Within PET-OMAD-S (machine-learned potential), ordered In0.75Al0.25P0.75As0.25 (P1, No. 1) is found to have a volume of the unit cell of 394.6 Å³, a number of atoms in the cell of 16 and a volume per atom of 24.66 Å³.

Ti4Ag9C3 (R-3m, No. 166) was studied in r2SCAN, where its volume of the unit cell (hexagonal axes, Z = 3) equals 719.5 Å³.

Mg4Pt2GaSn (P-6m2, No. 187) was studied in r2SCAN, where its volume of the unit cell (8 atoms) equals 149.0 Å³.

Within PBE+D3(BJ), Li4AgInSn2 (R-3m, No. 166) is found to have a volume of the unit cell (hexagonal axes) of 417.7 Å³ and a number of formula units Z of 3.

Ca4AgCuN2 (Amm2) was studied in PET-OMAD-S (machine-learned potential), where its volume of the unit cell (16 atoms) equals 306.3 Å³ and its volume per atom equals 19.14 Å³.

SnSi5 (Imm2) was studied in PET-OMat-S (machine-learned potential), where its volume of the unit cell equals 270.6 Å³, its number of formula units Z equals 2 and its volume per atom equals 22.55 Å³.

(NH3OH)N5·2H2O (P2_1/c, No. 14) was studied in HSE06+D3, where its volume of the unit cell equals 620.8 Å³ and its number of formula units Z equals 4.

Within PBEsol, Sr2Ti2O5 (Pmmm, No. 47) is found to have a volume of the unit cell (9 atoms) of 117.6 Å³.

Ti4NbN5 (I4/m, No. 87) was studied in PET-MAD-S 1.6 (machine-learned potential), where its volume of the unit cell equals 195.5 Å³, its number of atoms in the cell equals 20 and its volume per atom equals 9.777 Å³.

rock-salt EuS (Fm-3m) was studied in rev-vdW-DF2, where its volume of the unit cell (Z = 4) equals 194.6 Å³.

Within optB86b-vdW, sulphuryl chloride (SO2Cl2) (Fdd2, No. 43) is found to have a volume of the unit cell of 854.0 Å³, a number of atoms in the cell of 40 and a volume per atom of 21.35 Å³.

LaGeTaO6 (P4_2nm, No. 102) was studied in r2SCAN, where its volume of the unit cell equals 227.1 Å³, its number of formula units Z equals 2 and its volume per atom equals 12.62 Å³.

Within r2SCAN+rVV10, ZnGeN2 (I-42d) is found to have a volume of the unit cell of 179.8 Å³ and a number of formula units Z of 4.

body-centered cubic aluminium was studied in PBEsol, where its volume of the unit cell equals 33.11 Å³ and its number of atoms in the cell equals 2.

Within PBEsol, TaAg (Pm-3m, No. 221) is found to have a volume of the unit cell of 34.47 Å³ and a number of atoms in the cell of 2.

Within LDA, Zr2PtNiSi2 (R3m, No. 160) is found to have a volume of the unit cell (hexagonal axes) of 306.5 Å³ and a number of formula units Z of 3.